DFT results

Formula	Symmetry	Theory	Resistivity–mean free path product along the worst axis [×10⁻¹⁶ Ω m²]
La3IrPd	P-1	r²SCAN	32.1